According to r2SCAN meta-GGA, Sc4Pd2Zn5 [P2/m] has an unscreened Drude plasma frequency ħω_p of 3.58 eV, a smallest eigenvalue of the unscreened plasma frequency tensor of 2.96 eV, an energy of the lowest-lying plasmon of 12.36 eV, a plasmonic figure of merit −ε′/ε″ at 633 nm of 0.74, a solar energy absorption of an opaque layer of 35 % and a T_lum (film thickness 10 nm) of 36 %. According to r2SCAN meta-GGA, Rb [Fm-3m] has an unscreened Drude plasma frequency ħω_p of 3.82 eV, an energy of the lowest-lying plasmon of 3.40 eV, an interband transition threshold of 17.38 eV, a width of the transparency window above the plasmon of 13.98 eV, a plasmonic figure of merit −ε′/ε″ at 633 nm of 5.9 and a solar energy absorption of an opaque layer of 17 %. As measured, Rb (Im-3m) has a plasma energy of 3.65 eV (from optical plasma edge, core polarisation neglected). According to r2SCAN+rVV10, Y6Si2AsTe3 [C2/m] has an unscreened Drude plasma frequency ħω_p of 3.04 eV, a smallest eigenvalue of the unscreened plasma frequency tensor of 2.71 eV, an energy of the lowest-lying plasmon of 0.79 eV, an interband transition threshold of 0.78 eV, a width of the transparency window above the plasmon of 0.00 eV and a solar energy absorption of an opaque layer of 63 %. At the r2SCAN meta-GGA level, Pd5ZnP [P4/mmm] shows an unscreened Drude plasma frequency ħω_p of 4.66 eV, a smallest eigenvalue of the unscreened plasma frequency tensor of 4.44 eV, a plasmonic figure of merit −ε′/ε″ at 633 nm of 0.16, a solar energy absorption of an opaque layer of 39 %, a T_lum (film thickness 10 nm) of 19 % and a width of the hyperbolic region of 0.00 eV. According to r2SCAN meta-GGA, Ti4MoIr5 [P4/mmm] has an unscreened Drude plasma frequency ħω_p of 5.60 eV, a smallest eigenvalue of the unscreened plasma frequency tensor of 5.23 eV, an energy of the lowest-lying plasmon of 12.84 eV, a solar energy absorption of an opaque layer of 41 %, a T_lum (film thickness 10 nm) of 12 % and a width of the hyperbolic region of 0.00 eV. According to r2SCAN meta-GGA, Ca3Au4Ga4 [Immm] has an unscreened Drude plasma frequency ħω_p of 5.11 eV, a smallest eigenvalue of the unscreened plasma frequency tensor of 3.73 eV, an energy of the lowest-lying plasmon of 11.56 eV, a plasmonic figure of merit −ε′/ε″ at 633 nm of 1.3, a solar energy absorption of an opaque layer of 28 % and a T_lum (film thickness 10 nm) of 43 %. At the r2SCAN meta-GGA level, Y5Pd4In [P4/mmm] shows an unscreened Drude plasma frequency ħω_p of 4.91 eV, a smallest eigenvalue of the unscreened plasma frequency tensor of 4.08 eV, an energy of the lowest-lying plasmon of 11.24 eV, a plasmonic figure of merit −ε′/ε″ at 633 nm of 0.22, a solar energy absorption of an opaque layer of 42 % and a T_lum (film thickness 10 nm) of 40 %. At the r2SCAN meta-GGA level, MgPd2Al2 [P-3m1] shows an unscreened Drude plasma frequency ħω_p of 6.72 eV, an energy of the lowest-lying plasmon of 15.64 eV, a plasmonic figure of merit −ε′/ε″ at 633 nm of 0.74, a solar energy absorption of an opaque layer of 33 %, a T_lum (film thickness 10 nm) of 47 % and a width of the hyperbolic region of 0.00 eV. At the r2SCAN meta-GGA level, Y2Au3Sn [Pmm2] shows an unscreened Drude plasma frequency ħω_p of 4.34 eV, a smallest eigenvalue of the unscreened plasma frequency tensor of 3.14 eV, an energy of the lowest-lying plasmon of 12.00 eV, a plasmonic figure of merit −ε′/ε″ at 633 nm of 0.02, a solar energy absorption of an opaque layer of 43 % and a T_lum (film thickness 10 nm) of 32 %. At the r2SCAN meta-GGA level, ordered Zr0.5Ti0.5N [P4/mmm] shows an unscreened Drude plasma frequency ħω_p of 7.73 eV, an energy of the lowest-lying plasmon of 2.77 eV, a width of the transparency window above the plasmon of 0.00 eV, a plasmonic figure of merit −ε′/ε″ at 633 nm of 4.7, a solar energy absorption of an opaque layer of 22 % and a T_lum (film thickness 10 nm) of 73 %. At the r2SCAN meta-GGA level, CaLaZnGe [F-43m] shows an unscreened Drude plasma frequency ħω_p of 4.31 eV, an energy of the lowest-lying plasmon of 8.54 eV, a solar energy absorption of an opaque layer of 44 %, a T_lum (film thickness 10 nm) of 21 % and an average interband ε₂ between 800 and 2500 nm of 19. According to r2SCAN meta-GGA, ZrTaAl [Imma] has an unscreened Drude plasma frequency ħω_p of 3.68 eV, a smallest eigenvalue of the unscreened plasma frequency tensor of 3.53 eV, an energy of the lowest-lying plasmon of 17.37 eV, a plasmonic figure of merit −ε′/ε″ at 633 nm of 0.04, a solar energy absorption of an opaque layer of 41 % and a T_lum (film thickness 10 nm) of 23 %. At the r2SCAN meta-GGA level, InSn3 [Immm] shows an unscreened Drude plasma frequency ħω_p of 8.76 eV, a smallest eigenvalue of the unscreened plasma frequency tensor of 8.17 eV, an energy of the lowest-lying plasmon of 12.99 eV, a plasmonic figure of merit −ε′/ε″ at 633 nm of 1.2, a solar energy absorption of an opaque layer of 15 % and a T_lum (film thickness 10 nm) of 10 %. At the r2SCAN meta-GGA level, Na2MgCrH6 [P4/mmm] shows an unscreened Drude plasma frequency ħω_p of 2.66 eV, a smallest eigenvalue of the unscreened plasma frequency tensor of 0.09 eV, an energy of the lowest-lying plasmon of 1.90 eV, a width of the transparency window above the plasmon of 2.64 eV, a solar energy absorption of an opaque layer of 69 % and a T_lum (film thickness 10 nm) of 94 %. According to r2SCAN meta-GGA, BaNi2Ge2 [Cmcm] has an unscreened Drude plasma frequency ħω_p of 2.96 eV, a smallest eigenvalue of the unscreened plasma frequency tensor of 2.69 eV, an energy of the lowest-lying plasmon of 12.18 eV, a plasmonic figure of merit −ε′/ε″ at 633 nm of 0.18, a solar energy absorption of an opaque layer of 50 % and a T_lum (film thickness 10 nm) of 38 %. According to r2SCAN meta-GGA, Zr2Pd3Ag [P4mm] has an unscreened Drude plasma frequency ħω_p of 4.10 eV, a smallest eigenvalue of the unscreened plasma frequency tensor of 3.51 eV, an energy of the lowest-lying plasmon of 10.98 eV, a solar energy absorption of an opaque layer of 52 %, a T_lum (film thickness 10 nm) of 29 % and a width of the hyperbolic region of 0.00 eV.